{"compound": "NbMnGe", "space_group": "P-62m", "method": "r2SCAN", "ρ_calc [g cm⁻³]": 7.93, "ΔE vs. competing phases [meV per atom]": -58, "cohesive energy per atom [eV atom⁻¹]": 4.95, "density of states at the Fermi level [per eV per atom]": 0.57}
{"compound": "Ba5CaC12O12N12", "space_group": "R32", "method": "r²SCAN+rVV10", "ρ_calc [g cm⁻³]": 3.76, "ΔE vs. competing phases [meV per atom]": 3, "cohesive energy per atom [eV atom⁻¹]": 6.12}
{"compound": "defect chalcopyrite ZnGa2Se4", "space_group": "I-4", "method": "r²SCAN+rVV10", "ρ_calc [g cm⁻³]": 5.20, "ΔE vs. competing phases [meV per atom]": -28, "cohesive energy per atom [eV atom⁻¹]": 3.40, "expt.": "density = 5.21 g/cm³ (defect chalcopyrite, structure type marked uncertain)"}
{"compound": "Tl₂SeCl₄", "space_group": "P4/mmm", "method": "r²SCAN+rVV10", "ρ_calc [g cm⁻³]": 4.93, "cohesive energy per atom [eV atom⁻¹]": 2.66}